[r²SCAN+U] TiGaSc2O6 (space group P-31c): volume of the unit cell (Z = 4) = 510.0 Å³
[r²SCAN+rVV10] In2YKI3Cl3 (space group P1): volume of the unit cell = 368.7 Å³, number of atoms in the cell = 10
[r²SCAN] NbCr2C2 (space group P63/mmc): volume of the unit cell = 112.2 Å³, number of formula units Z = 2
[PBEsol] Cu5Ni (space group C2/m): volume of the unit cell (12 atoms) = 133.3 Å³
[HSEsol] NbS4 (space group Ibam): volume of the unit cell = 975.6 Å³, number of formula units Z = 8, volume per atom = 24.39 Å³
[PBE] zinc-blende aluminum arsenide (space group F-43m): volume of the unit cell = 188.7 Å³, number of atoms in the cell = 8
[r²SCAN] KCuMnS2 (space group Cmme): volume of the unit cell = 434.8 Å³, number of formula units Z = 4
[r²SCAN] InPd4Y2Ge3 (space group P-4m2): volume of the unit cell (Z = 1) = 189.7 Å³, volume per atom = 18.97 Å³
[rVV10] C10H6Cl2AuI4N2 (space group P-1): volume of the unit cell = 438.8 Å³, number of formula units Z = 1
[r²SCAN+rVV10] PdAg2Br4 (space group P2_1/c): volume of the unit cell (Z = 2) = 344.5 Å³
[LDA] Ti2GaAl (space group Cmmm): volume of the unit cell = 120.0 Å³, number of atoms in the cell = 8
[PBEsol] PtRh5 (space group P4/mmm): volume of the unit cell (6 atoms) = 83.15 Å³
[PET-OMat-S (machine-learned potential)] Ga3CuIr4 (space group I4/mmm): volume of the unit cell (Z = 2) = 223.4 Å³, volume per atom = 13.96 Å³
[PBE] ScInBi2O6 (space group R3): volume of the unit cell (hexagonal axes) = 436.7 Å³, number of atoms in the cell = 30, volume per atom = 14.56 Å³
[r²SCAN] Mn4BaRaP4 (space group P4/mmm): volume of the unit cell (Z = 1) = 217.7 Å³
[r²SCAN] ZnCaBa4 (space group P4/mmm): volume of the unit cell = 305.8 Å³, number of formula units Z = 1
[r²SCAN+U] WCoZn2O6 (space group R3): volume of the unit cell (hexagonal axes) = 322.2 Å³, number of atoms in the cell = 30, volume per atom = 10.74 Å³
[HSE06] zinc-blende cadmium telluride (space group F-43m): volume of the unit cell (Z = 4) = 284.0 Å³
[MACE-MPA-0 (machine-learned potential)] AlAgCo2 (space group P-6m2): volume of the unit cell = 53.50 Å³, number of atoms in the cell = 4, volume per atom = 13.38 Å³
[r²SCAN] Bi2MnTi4Li (space group I4/mcm): volume of the unit cell (32 atoms) = 587.5 Å³
[LDA] CuHfSiAs (space group P4/nmm): volume of the unit cell (Z = 2) = 121.3 Å³, volume per atom = 15.16 Å³
[r²SCAN] InGaAl3O8 (space group Cm): volume of the unit cell (Z = 2) = 268.2 Å³
[r²SCAN] VOsSn2Na4O12 (space group P-1): volume of the unit cell = 223.6 Å³, number of atoms in the cell = 20
[LDA] ZnPtSc4 (space group C2/m): volume of the unit cell = 230.3 Å³, number of formula units Z = 2